Computed values

Formula & Space group & Functional & Result \\
\hline
Ba₃Nb₂S₇ & I4/mmm, No. 139 & r2SCAN & spin polarisation of the current, negative for the minority spin 0.00 %; lowest plasma frequency of any direction 0.38 eV; highest plasma frequency of any direction 3.60 eV; resistivity times mean free path 34.8 10⁻¹⁶ Ω m²; resistivity times mean free path, along the best axis 23.3 10⁻¹⁶ Ω m²; root-mean-square Fermi velocity 6.03 10⁵ m/s \\
MoAlSi & I4mm, No. 107 & r2SCAN & spin polarisation of the current, negative for the minority spin 0.00 %; lowest plasma frequency of any direction 2.99 eV; highest plasma frequency of any direction 3.66 eV; resistivity times mean free path 13.3 10⁻¹⁶ Ω m²; resistivity times mean free path, along the best axis 11.9 10⁻¹⁶ Ω m²; resistivity times mean free path, along the worst axis 17.6 10⁻¹⁶ Ω m² \\
BaCuGe & P-6m2, No. 187 & r2SCAN & spin polarisation of the current, negative for the minority spin 0.00 %; lowest plasma frequency of any direction 1.41 eV; highest plasma frequency of any direction 5.07 eV; resistivity times mean free path 17.4 10⁻¹⁶ Ω m²; resistivity times mean free path, along the best axis 12.4 10⁻¹⁶ Ω m²; resistivity times mean free path, along the worst axis 91.2 10⁻¹⁶ Ω m² \\
Sc2Rh3Zn & P-3m1 & r2SCAN & spin polarisation of the current, negative for the minority spin 0.00 %; lowest plasma frequency of any direction 4.46 eV; highest plasma frequency of any direction 4.72 eV; resistivity times mean free path 17.7 10⁻¹⁶ Ω m²; resistivity times mean free path, along the best axis 17.2 10⁻¹⁶ Ω m²; resistivity times mean free path, along the worst axis 18.8 10⁻¹⁶ Ω m² \\
HfTeS & P3m1, No. 156 & r²SCAN+rVV10 & spin polarisation of the current, negative for the minority spin 0.00 %; root-mean-square Fermi velocity 2.17 10⁵ m/s; lowest plasma frequency of any direction 0.11 eV; resistivity times mean free path, along the best axis 921.5 10⁻¹⁶ Ω m²; plasma frequency along a 0.37 eV; plasma frequency along b 0.37 eV \\